DFT results

RbCaF3 (space group Pm-3m) by DFT (PBEsol) → unit cell volume 87.61 Å³, number of atoms in the cell 5
WMoSi (space group Pmmn, no. 59) by SCAN → unit cell volume (Z = 2) 88.20 Å³, volume per atom 14.70 Å³
CaZnSe2 (space group Pnma) by DFT (r2SCAN) → unit cell volume 416.3 Å³, number of formula units Z 4
TlTaWO₆ (space group Imma, no. 74) by DFT (r2SCAN) → unit cell volume (Z = 4) 555.1 Å³
Ni₂ZnHgSb₄ (space group P3̄m1, no. 164) by DFT (PBEsol) → unit cell volume 328.7 Å³, number of formula units Z 2, volume per atom 20.54 Å³
Rb2CrO3 (space group C2/m) by r2SCAN+U → unit cell volume (Z = 4) 462.7 Å³, volume per atom 19.28 Å³
B2 CoGa by DFT (r2SCAN) → unit cell volume 23.30 Å³, number of atoms in the cell 2
Ti₈Co₄SnSb₃ (space group Cm, no. 8) by DFT (r2SCAN) → unit cell volume (32 atoms) 544.2 Å³
K₂ZrRuO₆ (space group Amm2, no. 38) by DFT (PBEsol) → unit cell volume (20 atoms) 304.7 Å³
Ge2Bi4Se3Te5 (space group R3m) by optB88-vdW → unit cell volume (hexagonal axes) 1304 Å³, number of formula units Z 3
Re₃NbS₅Se₃ (space group P3m1, no. 156) by rev-vdW-DF2 → unit cell volume 228.9 Å³, number of formula units Z 1
SiSn (space group P3m1, no. 156) by PET-OMat-S (machine-learned potential) → unit cell volume 166.8 Å³, number of formula units Z 3, volume per atom 27.80 Å³
GeInSbSe (space group P3m1, no. 156) by rev-vdW-DF2 → unit cell volume 118.3 Å³, number of formula units Z 1
PbGeO4 (space group P21/c) by HISS+SOC → unit cell volume 121.8 Å³, number of atoms in the cell 12
Sc₂PtAl₄Pb₂ (space group I4/mmm, no. 139) by SevenNet-0 (machine-learned potential) → unit cell volume (18 atoms) 368.5 Å³, volume per atom 20.47 Å³
BaCaBi₆ (space group Fm3̄m, no. 225) by DFT (r2SCAN) → unit cell volume (32 atoms) 1038 Å³, volume per atom 32.44 Å³